DFT (PBE) predicts that chalcopyrite As$_{2}$CdGe has a conventional cell volume (16 atoms) of 421.6 Å³. DFT (r2SCAN) gives AlB$_{2}$ [P6/mmm] a conventional cell volume (Z = 1) of 25.38 Å³. rev-vdW-DF2 gives F$_{2}$Sn [Cmcm] a conventional cell volume (12 atoms) of 219.4 Å³. r2SCAN+rVV10 predicts that Cl$_{4}$F$_{2}$K$_{2}$Zr [C2/m] has a conventional cell volume of 430.9 Å³ and a number of atoms in the cell of 18. mBEEF gives HfSiTi [P4/nmm] a conventional cell volume (6 atoms) of 103.8 Å³. DFT (r2SCAN) predicts that In3Al3As5Sb [P3m1] has a conventional cell volume of 319.3 Å³, a number of formula units Z of 1 and a volume per atom of 26.61 Å³. DFT (r2SCAN) predicts that ClH$_{2}$O$_{6}$RbSe$_{2}$Zn [P2/c] has a conventional cell volume of 413.4 Å³, a number of atoms in the cell of 26 and a volume per atom of 15.90 Å³. hybrid DFT (HSE06) gives RbCaHfF7 [Cmcm] a conventional cell volume of 663.6 Å³ and a number of formula units Z of 4. PET-OMat-S (machine-learned potential) predicts that As$_{6}$BInSc$_{4}$ [P3m1] has a conventional cell volume (12 atoms) of 298.4 Å³ and a volume per atom of 24.87 Å³. SevenNet-0 (machine-learned potential) gives LuHfNbO6 [P-31c] a conventional cell volume of 233.6 Å³, a number of atoms in the cell of 18 and a volume per atom of 12.98 Å³. DFT (PBEsol) predicts that Ni4Cu3Zn [I4/mmm] has a conventional cell volume (Z = 2) of 175.3 Å³. DFT (r2SCAN) gives Ga$_{2}$IrO$_{6}$ [Pnnm] a conventional cell volume (Z = 2) of 193.0 Å³. DFT (PBEsol) predicts that Cd$_{3}$MgO$_{4}$ [Pm] has a conventional cell volume (8 atoms) of 120.7 Å³. DFT (r2SCAN) predicts that F$_{6}$HfMn [R$\bar{3}$] has a conventional cell volume (hexagonal axes, 24 atoms) of 385.7 Å³. DFT (LDA) gives O$_{4}$PbSn$_{3}$ [Pmm2] a conventional cell volume (Z = 1) of 137.8 Å³ and a volume per atom of 17.22 Å³. DFT (PBEsol) predicts that HfN$_{8}$O$_{4}$Zr$_{7}$ [Imm2] has a conventional cell volume of 699.1 Å³ and a number of formula units Z of 2. DFT (r2SCAN) gives CrO$_{8}$Sc$_{2}$Te [Cmmm] a conventional cell volume (24 atoms) of 270.2 Å³ and a volume per atom of 11.26 Å³. DFT (r2SCAN) predicts that BiCo$_{3}$La$_{3}$ [P6$_{3}$/m] has a conventional cell volume of 357.2 Å³ and a number of atoms in the cell of 14. vdW-DF-C09 gives CdCl$_{6}$Rh [R$\bar{3}$] a conventional cell volume (hexagonal axes, 24 atoms) of 501.9 Å³ and a volume per atom of 20.91 Å³. PET-OMAD-S (machine-learned potential) predicts that Sr2SH2 [P-3m1] has a conventional cell volume of 101.9 Å³ and a number of formula units Z of 1. HSE12s gives Ta2RhNiCu2Al2 [P-4m2] a conventional cell volume (8 atoms) of 111.3 Å³. SevenNet-l3i5+D3(BJ) (machine-learned potential) predicts that ILiO$_{6}$Sr$_{2}$ [R$\bar{3}$] has a conventional cell volume (hexagonal axes) of 375.8 Å³ and a number of atoms in the cell of 30. SevenNet-0 (machine-learned potential) predicts that InO$_{3}$Sc [R$\bar{3}$] has a conventional cell volume (hexagonal axes, Z = 6) of 379.3 Å³ and a volume per atom of 12.64 Å³. hybrid DFT (HSE06) gives AlO$_{3}$Sc [Pnma] a conventional cell volume of 225.4 Å³ and a number of formula units Z of 4. PET-OMAD-S+D3(BJ) (machine-learned potential) gives Zn7S4Se3 [R3m] a conventional cell volume (hexagonal axes, 42 atoms) of 836.5 Å³. DFT (r2SCAN) gives LuCuSn [P63mc] a conventional cell volume of 122.4 Å³ and a number of atoms in the cell of 6. MACE-MPA-0 (machine-learned potential) predicts that Nb$_{5}$NiPtTi [Pmm2] has a conventional cell volume of 134.1 Å³ and a number of atoms in the cell of 8. DFT (PBEsol) gives Nb$_{2}$Re$_{7}$ [P$\bar{3}$m1] a conventional cell volume of 136.8 Å³ and a number of atoms in the cell of 9. DFT (PBEsol) predicts that InP [Cmc2$_{1}$] has a conventional cell volume (8 atoms) of 203.0 Å³ and a volume per atom of 25.38 Å³. rev-vdW-DF2 gives Bi$_{2}$GaSb$_{3}$Te$_{9}$ [Cm] a conventional cell volume of 978.2 Å³ and a number of formula units Z of 2. EAM (force field) predicts that Cu$_{2}$PdPt [C2/m] has a conventional cell volume (8 atoms) of 104.4 Å³. r2SCANh gives BaCu$_{2}$O$_{4}$ [I4$_{1}$/a] a conventional cell volume of 368.2 Å³, a number of atoms in the cell of 28 and a volume per atom of 13.15 Å³.